Calculated properties

* LiNi4O8 (Cm): r2SCAN unit-cell volume 236.1 Å³, number of atoms in the cell 26
* PdGa5 (I4/mcm): r2SCAN+rVV10 unit-cell volume (Z = 4) 404.6 Å³, volume per atom 16.86 Å³
* LaCuSi (P63/mmc): r2SCAN unit-cell volume (6 atoms) 129.1 Å³, volume per atom 21.52 Å³
* Pb2CdSn3Te6 (C2/m): HSE06 unit-cell volume 776.9 Å³, number of formula units Z 2, volume per atom 32.37 Å³